compound, symmetry, functional, remark, result
Cu₃Cr₃Te₈, "R3̄m, rhombohedral", r2SCAN, -, "conventional cell volume (hexagonal axes, 42 atoms) 1045 Å³; volume per atom 24.88 Å³"
PdZnAl4, I422, PBE, -, volume of the unit cell (Z = 2) 195.3 Å³
ScInGa₂N₄, "Imma, orthorhombic", PET-MAD-S 1.6 (machine-learned potential), -, conventional cell volume 339.8 Å³; number of formula units Z 4; volume per atom 10.62 Å³
K₃Ta₂AsS₁₁, "Cc, monoclinic", revPBE, it relaxed far from the starting structure, cell volume V (Z = 4) 2133 Å³